- tetragonal HfZn2Si (space group P4/mmm): r2SCAN meta-GGA modulus of the zinc nuclear quadrupole coupling e²Qq/h 13.8 MHz, highest Zn NQR frequency 3.69 MHz, EFG tensor eigenvalue Vzz for Si 5.70 ×10²¹ V/m², silicon electric field gradient (EFG) asymmetry parameter 0.00
- monoclinic Y4Ni4Ga (space group C2/m): r2SCAN meta-GGA absorption cross section per unit volume of a small sphere in water from 400 to 700 nm 18 μm²/μm³, absorption cross section per unit volume of a small sphere in water from 700 to 1350 nm 5.8 μm²/μm³
- monoclinic Ra2CaUO6 (space group C2/m): r2SCAN meta-GGA hull distance 0.0 meV/atom, E_coh 6.09 eV/atom, theoretical density 8.09 g/cm3, ΔEf with SOC -3.363 eV/atom
- Ti3C2O (space group C2/m), (131) surface, ending in Ti3C2O over Ti3C2O: r2SCAN meta-GGA outward displacement of the outermost O atoms relative to the slab centre 0.00 angstrom, outward displacement of the outermost C atoms relative to the slab centre 0.04 angstrom